- tetragonal copper chromite (I41/amd): r2SCAN+U ρ_calc 5.40 g/cm3, formation energy with respect to competing phases 12 meV/atom [experiment: density 5.4 g/cm³ (tetragonal spinel)]
- trigonal AlLaO6Te (P-31c): r2SCAN+rVV10 ρ_calc 5.59 g/cm3, cohesive energy (E_coh) 5.71 eV/atom
- orthorhombic Ba3O5Ti (Amm2): DFT-r2SCAN ρ_calc 5.96 g/cm3, formation energy with respect to competing phases 21 meV/atom, cohesive energy (E_coh) 5.93 eV/atom
- cubic Ba2H6NaRe (Fm-3m): DFT-r2SCAN ρ_calc 5.94 g/cm3, formation energy with respect to competing phases 38 meV/atom, cohesive energy (E_coh) 3.11 eV/atom
- Pb3BrF5 (P21/m): DFT-PBE ρ_calc 7.33 g/cm3, formation energy with respect to competing phases 19 meV/atom, cohesive energy (E_coh) 3.89 eV/atom
- triclinic F2O3Te2 (P-1): r2SCAN+D4 ρ_calc 5.61 g/cm3, formation energy with respect to competing phases -18 meV/atom
- TlCu2PdO4 (I4/mmm): r2SCAN+rVV10 ρ_calc 8.15 g/cm3, formation energy with respect to competing phases 41 meV/atom, cohesive energy (E_coh) 4.05 eV/atom, total density of states (TDOS) at EF 0.03 per eV per atom
- cubic Ba8Rh7 (Pm-3m): DFT-r2SCAN ρ_calc 7.14 g/cm3, cohesive energy (E_coh) 3.60 eV/atom, total density of states (TDOS) at EF 0.704 per eV per atom
- hexagonal Al3Ni2Y (P6/mmm): r2SCAN+rVV10 ρ_calc 5.11 g/cm3, formation energy with respect to competing phases 25 meV/atom, cohesive energy (E_coh) 4.89 eV/atom, total density of states (TDOS) at EF 0.47 per eV per atom
- MnNb2S4 (Cc): r2SCAN+rVV10 ρ_calc 4.97 g/cm3, formation energy with respect to competing phases 17 meV/atom, cohesive energy (E_coh) 5.49 eV/atom [experiment: Mn0.5NbS2 (alloy, hexagonal): density 4.71 g/cm³]
- tetragonal P2SeZn4 (I-4m2): DFT-r2SCAN ρ_calc 4.94 g/cm3, cohesive energy (E_coh) 2.56 eV/atom
- rhombohedral Ge3Mn2O8 (R-3m): r2SCAN+U+rVV10 ρ_calc 5.45 g/cm3, formation energy with respect to competing phases 24 meV/atom
- trigonal BC4SSi4 (P3m1): r2SCAN+rVV10 ρ_calc 3.06 g/cm3, formation energy with respect to competing phases 15 meV/atom, cohesive energy (E_coh) 6.29 eV/atom
- hexagonal Ba2Br6Ca (P-62m): r2SCAN+rVV10 ρ_calc 4.77 g/cm3, formation energy with respect to competing phases 18 meV/atom, cohesive energy (E_coh) 4.18 eV/atom
- PrBi2O4I (P4/mmm): r2SCAN+rVV10 ρ_calc 8.13 g/cm3, formation energy with respect to competing phases -78 meV/atom
- triclinic CaO2Se (P-1): optB86b-vdW ρ_calc 3.88 g/cm3
- Ti3B6H (P31m): DFT-r2SCAN ρ_calc 4.42 g/cm3, cohesive energy (E_coh) 6.17 eV/atom, total density of states (TDOS) at EF 0.225 per eV per atom
- monoclinic Ba2CrO4 (P21/m): DFT-PBE ρ_calc 4.99 g/cm3, formation energy with respect to competing phases 51 meV/atom, cohesive energy (E_coh) 5.38 eV/atom
- KBa2Bi2O7 (I4mm): DFT-r2SCAN ρ_calc 6.90 g/cm3, formation energy with respect to competing phases 1 meV/atom, cohesive energy (E_coh) 4.35 eV/atom, total density of states (TDOS) at EF 0.11 per eV per atom
- tetragonal CaCuH5Na2 (I4/mcm): DFT-r2SCAN ρ_calc 2.53 g/cm3, cohesive energy (E_coh) 2.57 eV/atom
- rhombohedral magnesium hexafluorozirconate (MgZrF6) (R-3): DFT-r2SCAN ρ_calc 3.12 g/cm3, formation energy with respect to competing phases -3 meV/atom, cohesive energy (E_coh) 5.55 eV/atom
- orthorhombic selenium dioxide (SeO2) (Pmc21): r2SCAN+rVV10 ρ_calc 3.96 g/cm3, formation energy with respect to competing phases 51 meV/atom, cohesive energy (E_coh) 3.50 eV/atom [experiment: SeO2 (selenolite, tetragonal, P42/mbc): density 4.161 g/cm³ (299 K, X-ray diffraction)]
- monoclinic Mn3RuSb3Sn (C2/c): DFT-r2SCAN ρ_calc 7.62 g/cm3, cohesive energy (E_coh) 3.52 eV/atom, total density of states (TDOS) at EF 0.503 per eV per atom
- tetragonal FLuSe (P4/nmm): DFT-r2SCAN ρ_calc 8.95 g/cm3, formation energy with respect to competing phases 72 meV/atom, cohesive energy (E_coh) 5.60 eV/atom